Calculated properties

According to DFT (PBEsol), tetragonal LaTl₂ICl₄ (P4/mmm) has a unit-cell volume (8 atoms) of 241.0 Å³.

At the r2SCAN meta-GGA level, tetragonal Nb₅Sb₄ (I4/m) shows a unit-cell volume of 386.3 Å³ and a number of formula units Z of 2.

According to DFT (PBEsol), Li3YPt2In2 (P-4m2) has a unit-cell volume (8 atoms) of 139.8 Å³.

According to r2SCAN meta-GGA, rhombohedral Al₅PSb₄ (R3m) has a unit-cell volume (hexagonal axes) of 829.0 Å³ and a number of formula units Z of 3.

At the DFT (PBE) level, rhombohedral NbLiSe₃ (R3c) shows a unit-cell volume (hexagonal axes, Z = 6) of 673.6 Å³ and a volume per atom of 22.45 Å³.

At the DFT (PBEsol) level, tetragonal InScN₂ (P4/mmm) shows a unit-cell volume of 47.62 Å³ and a number of formula units Z of 1.

At the r2SCAN meta-GGA level, orthorhombic Cd₄SSe₃ (Pmm2) shows a unit-cell volume of 223.5 Å³ and a number of atoms in the cell of 8.

According to DFT (PBE), hexagonal FeMnP has a unit-cell volume (Z = 3) of 103.5 Å³.

At the PET-OMat-S (machine-learned potential) level, Cd2ZnSe2Te (Immm) shows a unit-cell volume (Z = 2) of 286.7 Å³.

According to r²SCAN+rVV10, Cs2GeSe3 (C2/m) has a unit-cell volume of 887.0 Å³, a number of atoms in the cell of 24 and a volume per atom of 36.96 Å³.

At the DFT-LDA level, tetragonal SiGa (I4̄m2) shows a unit-cell volume of 64.47 Å³, a number of atoms in the cell of 4 and a volume per atom of 16.12 Å³.

At the r²SCAN+rVV10 level, orthorhombic CdYb₂Sb₂ (Cmc2₁) shows a unit-cell volume of 554.2 Å³ and a number of atoms in the cell of 20.

According to HSE06 hybrid DFT, tetragonal ZnBe₄Te₅ (I4̄m2) has a unit-cell volume of 471.5 Å³, a number of formula units Z of 2 and a volume per atom of 23.57 Å³.

At the HSE06 hybrid DFT level, tetragonal Ca₄Sr₂Ba₂Si₃Ge (I4mm) shows a unit-cell volume of 788.3 Å³, a number of formula units Z of 2 and a volume per atom of 32.84 Å³.

According to DFT-LDA, K2Te5 (C2/m) has a unit-cell volume of 483.6 Å³, a number of formula units Z of 2 and a volume per atom of 34.54 Å³.

At the r²SCAN+D3(BJ) level, monoclinic Sc₄SSeTe₄ (Cm) shows a unit-cell volume (20 atoms) of 549.9 Å³ and a volume per atom of 27.50 Å³.